{"formula": "ScUPo3", "sg": "#63", "xc": "r2SCAN+rVV10", "ρλ along the worst axis [×10⁻¹⁶ Ω m²]": 500, "transport spin polarisation [%]": 81}
{"formula": "CoNiSe4", "sg": "#12", "xc": "r2SCAN+rVV10", "ρλ along the worst axis [×10⁻¹⁶ Ω m²]": 31.7}